First-principles data

Compound & Space group & Theory & Remark & Undoped Seebeck coefficient at 300 K [μV/K] & Undoped Seebeck coefficient at 600 K [μV/K] & Undoped Seebeck coefficient at 900 K [μV/K] \\
\hline
KCuZrSe$_3$ & Cmcm & r²SCAN + spin-orbit coupling & The undoped crystal's own electrons and holes change the coefficient by 10 μV/K or more up to 10¹⁹ per cm³ at 600 K and up to 10¹⁹ at 900 K, and the second set's often at heavier doping and lower temperature too. Those values hang on the gap, and on giving electrons and holes the same relaxation time. r2SCAN usually makes a gap too narrow. HSE06 gives these bands a gap of 0.96 eV & 146 & 44 & 13 \\